Sc2Zn3Al (Fmmm) was studied in r2SCAN, where its minimum Zn–Zn interatomic distance equals 2.49 Å, its nearest-neighbour Zn–Al distance equals 2.52 Å, its nearest-neighbour Sc–Zn distance equals 2.95 Å and its nearest-neighbour Sc–Al distance equals 2.98 Å.
Within r2SCAN, BaSiO3 (C2/c) is found to have a nearest-neighbour Si–O distance of 1.59 Å and a nearest-neighbour Ba–O distance of 2.66 Å.
CaNiP2 (I-4m2) was studied in r2SCAN, where its minimum P–P interatomic distance equals 2.24 Å, its nearest-neighbour Ni–P distance equals 2.25 Å and its nearest-neighbour Ca–P distance equals 2.96 Å.
Within r2SCAN+rVV10, Cs2HgIn2Br6 (P-1) is found to have a nearest-neighbour In–Br distance of 2.57 Å, a nearest-neighbour Cs–Br distance of 3.62 Å and a nearest-neighbour Hg–Br distance of 3.65 Å.